Computed values

Ti3Rh4Sn (Pmma) by DFT-r2SCAN → avg. Bader vol. (Ti) 9.7 Å³, avg. Bader vol. (Rh) 19.1 Å³, avg. Bader vol. (Sn) 16.4 Å³
L12 Pd3Sn (Pm-3m), +0.75% biaxial strain in the (111) plane by DFT-HSE06 → calculated energy band gap 0.0 eV